ThBi (Pm-3m); r2SCAN+rVV10; formation energy relative to the convex hull: 77 meV per atom; cohesive energy (E_coh): 5.13 eV/atom; electronic DOS g(E_F): 0.55 per eV per atom; band-structure Sommerfeld coefficient γ_band: 2.60 mJ/(mol K²); D_calc: 12.04 g/cm^3; E_form (SOC): -0.665 eV/atom
monoclinic La8Cu2Au (C2/m, No. 12); r²SCAN; formation energy relative to the convex hull: 23 meV per atom; cohesive energy (E_coh): 4.09 eV/atom; electronic DOS g(E_F): 0.79 per eV per atom; band-structure Sommerfeld coefficient γ_band: 20.5 mJ/(mol K²); D_calc: 7.10 g/cm^3; E_form (SOC): -0.217 eV/atom
CaY2AgAu2In3 (Amm2); r²SCAN; formation energy relative to the convex hull: 4 meV per atom; cohesive energy (E_coh): 3.76 eV/atom; electronic DOS g(E_F): 0.42 per eV per atom; band-structure Sommerfeld coefficient γ_band: 9.00 mJ/(mol K²); D_calc: 8.52 g/cm^3; E_form (SOC): -0.745 eV/atom
triclinic Zn2In3Ga4 (P-1, No. 2); r²SCAN; formation energy relative to the convex hull: 85 meV per atom; cohesive energy (E_coh): 2.31 eV/atom; electronic DOS g(E_F): 0.33 per eV per atom; band-structure Sommerfeld coefficient γ_band: 7.02 mJ/(mol K²); D_calc: 6.49 g/cm^3